{"compound": "Rb2ScSi4O10F", "space_group": "I4/m", "method": "DFT (r2SCAN)", "valence-band hole effective mass within the ab plane [m0]": 3.0, "hole eff. mass (c direction) [m0]": 22}
{"compound": "rhombohedral UH2Br", "space_group": "R-3m, #166", "method": "r²SCAN+rVV10", "unsigned on-site spin magnetic moment (U, w/ SOC) [μB]": 2.01}
{"compound": "monoclinic SrMg2Ga2N4", "space_group": "Cm, #8", "method": "DFT (r2SCAN)", "C46 [GPa]": -1.8}
{"compound": "tetragonal WMnIr6", "space_group": "P4/mmm, #123", "system": "(001) face, WMnIr2 termination above 4 Ir", "method": "DFT (r2SCAN)", "WF [eV]": 5.01}
{"compound": "Zr2TiS4Se2", "space_group": "Cm", "method": "PET-OMat-S+D3(BJ) (machine-learned potential)", "K0 [GPa]": 40}
{"compound": "monoclinic BeCd2STe2", "space_group": "Cm, #8", "method": "DFT (r2SCAN)", "calculated band gap [eV]": 1.49}
{"compound": "CuZn(OH)3Cl", "space_group": "P21/m", "method": "r²SCAN+rVV10", "C44 [GPa]": 18.5, "C55 [GPa]": 13.0, "C66 [GPa]": 33.7, "C15 [GPa]": 1.8, "C25 [GPa]": 2.2, "C35 [GPa]": -0.1}
{"compound": "tetragonal Cd3Zn12RuSe16", "space_group": "I-42m, #121", "system": "(110) face", "method": "DFT (r2SCAN)", "γ_surf [J/m²]": 0.68}